Simulation summary

## dhcp Al, +2.25% biaxial strain in the (0001) plane
DFT (PBEsol) results
near-Fermi-level density of states (DOS, window half-width ≈ 0.2 eV): 0.397 states/eV per atom
Fermi-surface average of v_F: 12.89 10⁵ m/s
strain-induced change in total energy: 7.512 meV per atom
mean in-plane stress σ_∥ (positive = tensile): 3.068 GPa

## MnIrGe [Pnma]
r²SCAN + spin-orbit coupling results
orbital moment of Ir for c-axis magnetisation: 0.020 μ_B
orbital moment per Ge atom (M ∥ a): 0.004 μ_B

## GaPd2Y [R-3m, No. 166]
r2SCAN meta-GGA results
average Bader volume of Y: 15.1 Å³
average Bader volume of Pd: 21.8 Å³
average Bader volume of Ga: 16.1 Å³

## ScRh4Sn3 [I4/mmm]
r2SCAN meta-GGA results
average Bader volume of Sc: 10.0 Å³
average Bader volume of Rh: 18.4 Å³
average Bader volume of Sn: 16.5 Å³

## O3Sn2 [R-3, No. 148]
r²SCAN+rVV10 results
wavenumber of the lowest-lying optical phonon at the Brillouin zone centre (negative if imaginary): 117.0 cm⁻¹

## Pb4Zr3TiO12 [P1]
r2SCAN meta-GGA results
V_zz(Ti): 2.03 ×10²¹ V/m²
Ti quadrupolar asymmetry parameter η_Q: 0.29
magnitude of the Ti quadrupole coupling constant: 12.1 MHz
Ti NQR frequency ν_NQR (highest line): 2.58 MHz

## Gd2CF2 [P-3m1], at 600 K
r2SCAN meta-GGA results
median mean free path of heat carriers: 9.0 nm
median speed of heat-carrying phonons: 2.6 km s⁻¹
κ-weighted median phonon relaxation time: 3.8 ps

## SeTe2V3 [Cmcm, No. 63]
r²SCAN+rVV10 results
V/N: 21 Å^3/atom

## Ru4Ti3Zr [Im-3m, No. 229]
a learned potential, on slabs that it relaxed and DFT didn't results
average surface energy of the equilibrium crystal shape from slabs relaxed with a machine-learned potential rather than DFT: 3.07 J m⁻²
Wulff area fraction of the main facet family from slabs relaxed with a machine-learning potential but not with DFT: 44 %
flatness of the Wulff construction from slabs optimized with a machine-learned interatomic potential and not with DFT: 1
elongation of the Wulff polyhedron based on surface slabs relaxed by a machine-learned force field instead of DFT: 1
ECS sphericity from MLFF-relaxed slabs without DFT relaxation: 0.98

## LiO3TiTl [Cmcm, No. 63]
r2SCAN meta-GGA results
E_f: -2.4 eV/atom

## layered perovskite F4MnRb2
HSE06 hybrid DFT results
remark: not the ground state
theoretical band gap: 4.0 eV

## AgPuRbS3 [P2_1/m, No. 11]
r²SCAN+rVV10 results
DOS effective mass m_d* of the conduction band: 7.5 m₀
effective DOS N_c (T = 300 K): 5.1e+20 cm⁻³
CB1–CB2 separation within the CBM spin channel: 0.00 eV
ΔE from CBM to opposite-spin CBM: 1.34 eV
hole effective mass: 1.6 m₀
m_dh*: 2.4 m₀